NbRu2Fe(110) (No. 123), slab thickness = 4.4 Å by LDA (VWN) => magnetic moment per atom 0.8 Bohr magnetons per atom
Mn6Rh5Pt (Immm) by DFT-r2SCAN => magnetic moment per atom 0.0 Bohr magnetons per atom
CaMg3Si4O12 (No. 5) by DFT-r2SCAN => magnetic moment per atom 0.0 Bohr magnetons per atom
NaAuHfO3 (No. 8) by DFT-r2SCAN => magnetic moment per atom 0.0 Bohr magnetons per atom
Cr3CAs (No. 63) by DFT-r2SCAN => magnetic moment per atom 0.6 Bohr magnetons per atom
FeB-type MnB (No. 62) by PBEsol+SOC => magnetic moment per atom 0.9 Bohr magnetons per atom [experiment: saturation moment per atom 0.96 μB]
Ti2Rh6H (No. 225) by DFT-r2SCAN => magnetic moment per atom 0.0 Bohr magnetons per atom
Sr3Gd4O9 (No. 146) by DFT-r2SCAN => magnetic moment per atom 0.0 Bohr magnetons per atom